First-principles data

crystal; space group; method; onset of direct absorption at 1 per μm [eV]; calculated onset above band gap [eV]; onset of direct absorption at 10 per μm [eV]; direct absorption at 589 nm [per μm]; efficiency of an ideal solar cell 0.5 μm thick by direct absorption [%]
C2H6N4S2; C2/c; r²SCAN+rVV10 shifted to the HSE06 gap; 4.83; 0.14; 4.91; 0.00; 0.0
CsMnICl2; R-3m; r²SCAN+U+rVV10 shifted to the HSE06 gap; 4.06; 0.00; 4.24; 0.00; 0.0
K2PbCl4; Pbam; r²SCAN+rVV10 shifted to the HSE06 gap; 4.72; 0.46; 5.53; 0.00; 0.0
K2Al(SO4)F3; Pbcn; r²SCAN shifted to the HSE06 gap; 9.32; 1.35; 9.99; 0.00; 0.0
La(BF4)3; P6_3/m; r²SCAN shifted to the HSE06 gap; 9.31; 0.04; 9.38; 0.00; 0.0
C8H9BF5NS; P-1; r²SCAN+rVV10 shifted to the HSE06 gap; 5.13; 0.37; 5.47; 0.00; 0.0
NaAg2AcF8; I422; r²SCAN shifted to the HSE06 gap; 3.20; 0.08; 3.20; 0.00; 0.7
Li3Fe2(PO4)3; R-3; r²SCAN+U shifted to the HSE06 gap; 3.87; 0.17; 4.16; 0.00; 0.1
CaZr(AsO4)2; I-4m2; r²SCAN shifted to the HSE06 gap; 6.13; 0.39; 6.43; 0.00; 0.0
BaPtV2O8; P-3; r²SCAN shifted to the HSE06 gap; 3.69; 0.07; 3.75; 0.00; 0.6
K2CeUN4; P2/m; r²SCAN shifted to the HSE06 gap; 3.22; 0.56; 3.38; 0.00; 2.7
Hg2SBrCl; C2/m; r²SCAN+rVV10 shifted to the HSE06 gap; 2.85; 0.28; 3.35; 0.00; 5.6
RbNaAgH3; P2_1/m; r²SCAN shifted to the HSE06 gap; 3.73; 0.31; 3.77; 0.00; 0.4
NaZn(SO4)F; C2/c; r²SCAN shifted to the HSE06 gap; 7.77; 1.11; 8.60; 0.00; 0.0
Cs3Pb2MgF9; P-3m1; r²SCAN shifted to the HSE06 gap + SOC; 4.76; 0.28; 4.82; 0.00; 0.0
KCa2NpBr8; P2/m; r²SCAN+rVV10 shifted to the HSE06 gap; 4.96; 1.14; 5.17; 0.00; 0.0
SBr4; Ama2; r²SCAN+rVV10 shifted to the HSE06 gap; 2.85; 0.21; 3.01; 0.00; 5.7
Rb3Sr2PaSe6; C2/m; r²SCAN+rVV10 shifted to the HSE06 gap; 3.24; 0.25; 3.30; 0.00; 3.3
KTlSiS3; C2/m; r²SCAN+rVV10 shifted to the HSE06 gap; 3.51; 0.57; 3.73; 0.00; 1.2
K3VO2S2; P2_1/c; r²SCAN shifted to the HSE06 gap; 3.47; 0.04; 3.55; 0.00; 1.5
CsAg2Br2Cl; Cmcm; r²SCAN+rVV10 shifted to the HSE06 gap; 3.56; 0.04; 4.41; 0.00; 1.0
C16H10BrF3N2O; P-1; r²SCAN+rVV10 shifted to the HSE06 gap; 4.20; 0.05; 4.39; 0.00; 0.0
Cs4H2BrCl; P2/m; r²SCAN+rVV10 shifted to the HSE06 gap; 4.32; 0.25; 4.66; 0.00; 0.0
C2H7O2N3; P-1; r²SCAN+rVV10 shifted to the HSE06 gap; 5.10; 0.06; 5.33; 0.00; 0.0